Calculated properties

Formula; Symmetry; Case; Functional; Remark; Result
BaAg2SnSe4; I222, no. 23; F_Se center; r²SCAN+rVV10 with HSE06 band edges; -; "donor level (+/0) above E_v 0.03 eV; donor level (+/0) below E_c 0.84 eV; acceptor level (0/-) above E_v 0.03 eV; acceptor level (0/-) below E_c 0.83 eV"
W3MoTe2Se6; P-6m2; -; r²SCAN+rVV10; -; bulk modulus 49 GPa
Ba4Cr2US9; P321, no. 150; (10-10) facet, S termination above a half-occupied layer of S and Ba; r²SCAN+rVV10; -; "local moment on the chromium atoms nearest the surface 2.55 μ_B; local moment on the uranium atoms nearest the surface 1.76 μ_B"
Zr2Rh2Cu2InAl; P-4m2, no. 115; -; r2SCAN meta-GGA; -; "EFG tensor eigenvalue V_zz for Rh -1.12 ×10²¹ V/m²; rhodium electric field gradient (EFG) asymmetry parameter 0.35; EFG tensor eigenvalue V_zz for Cu 0.77 ×10²¹ V/m²; copper electric field gradient (EFG) asymmetry parameter 0.18; magnitude of e²qQ/h at the Cu site 4.08 MHz; highest NQR transition frequency for Cu 2.05 MHz"
Mo2O4(P2O7); Pnma, no. 62; -; r²SCAN shifted to the HSE06 gap; -; "static index of refraction (electronic only) 1.87; ε_∞ 3.48; index of refraction at 589 nm 1.91; double refraction at long wavelengths 0.159; birefringence at a wavelength of 589 nm 0.166; Abbe number 25"
La2Ni2O5; P42/m, no. 84; at 600 K; r²SCAN+U; -; "frequency below which phonons contribute 50% of κ_L 60 cm^-1; frequency below which phonons contribute 90% of κ_L 251 cm^-1"
4H-SiC; P63mc; C on Si's site next to Cl on C's site; HSE06 hybrid DFT; "C_Si–Cl_C(-1) can rearrange into a lower defect; C_Si–Cl_C can rearrange into a lower defect"; net spin moment at charge -1 0 μ_B
Pr2NiSn6; Amm2, no. 38; -; r²SCAN, with independent particles; -; "k_film(365 nm) 2.99; index of refraction of the film at 365 nm 2.62"
Ca3Mg7Ag4; C2/m; -; r2SCAN meta-GGA; -; "plasma energy 4.70 eV; root-mean-square Fermi velocity 6.46 ×10⁵ m/s; ρ_0λ product 15.6 ×10⁻¹⁶ Ω m²; ħω_p,min 3.81 eV; ħω_p (max) 5.57 eV; product of resistivity and electron mean free path along the most favourable axis 11.7 ×10⁻¹⁶ Ω m²"
MoRuNiAl; F-43m; on the lattice of TiRuNiAl; PET-OMat-S (machine-learned potential); without LO-TO splitting; maximum zone-center phonon frequency (no LO-TO splitting) 305 cm^-1
AuAlTe; C2/m, no. 12; -; r²SCAN+rVV10; -; "Au a-axis RMS displacement at 298 K 0.097 Å; rms displacement u_rms of Au along [010] at T = 298 K 0.100 Å; Au c-axis RMS displacement at 298 K 0.147 Å; Al a-axis RMS displacement at 298 K 0.093 Å; rms displacement u_rms of Al along [010] at T = 298 K 0.095 Å; Al c-axis RMS displacement at 298 K 0.145 Å"
glassy Al35.6La4.4O60; -; -; r²SCAN+rVV10; "a learned potential made the glass; this method failed its lab check; its conductivities tend to be low"; κ_AF(600 K) 1.56 W/(m K)